1. BaSrSi (space group Pnma): DFT-r2SCAN vibrational entropy (50 K) 24.6 J/(mol K), vibrational entropy (100 K) 58.2 J/(mol K), vibrational entropy (200 K) 103.5 J/(mol K), vibrational entropy (298 K) 132.0 J/(mol K), vibrational entropy (600 K) 183.3 J/(mol K), vibrational entropy (1000 K) 221.4 J/(mol K)
2. Sr3Mg4Pd4 (space group Immm): DFT-r2SCAN energy above hull 38 meV/atom, cohesive energy 3.13 eV/atom, states at Fermi level 0.40 per eV per atom, unenhanced Sommerfeld coefficient 10.4 mJ/(mol K²), density 5.04 g/cm³